First-principles data

At the OFR2 level, Ni5Al3 (Cmmm) shows a near-Fermi-level density of states (DOS, window half-width ≈ 0.2 eV) of 0.482 states/eV per atom. According to r2SCAN, V₂ZrScSb₂ (No. 107) has a CIELAB lightness L* of 74, a color coordinate a* of 1, a b* value of 3 and a chroma C* of 3. At the r²SCAN+rVV10 level, C₉H₇NO (No. 14) shows an energy above hull (E_hull) of 247 meV/atom, an E_coh of 5.24 eV/atom and a mass density of 1.39 g/cm³. According to r²SCAN+rVV10, RuRb₂Br₄Cl₂ (No. 12) has a net spin moment of 0.00 μ_B/atom. According to r2SCAN, NbV5Ga2 (Pbam) has a μ_0M_s of 0.058 T and an electron spin polarisation at εF of 16 %. According to r2SCAN, NaLiNb2O4 (P-3m1) has a calculated direct gap Eg^dir of 1.84 eV. According to r²SCAN+rVV10 with HSE06 band edges, the Sb₂Te₃(0001) (R3̄m)/Sr₃BiN(110) (Pm3̄m) interface has a VBO (Sb₂Te₃ − Sr₃BiN) of -0.736 eV and a CBO (Sb₂Te₃ − Sr₃BiN) of -1.25 eV. At the r2SCAN level, MgCaF₄ (No. 15) shows a Mg NQCC (absolute value) of 4.68 MHz and a highest NQR transition frequency for Mg of 1.30 MHz.